Computed values

Compound & Symmetry & Theory & Cell volume V [Å³] & Number of atoms in the cell \\
\hline
orthorhombic YNiSi$_{3}$ & Cmmm & r²SCAN0 & 319.8 & 20 \\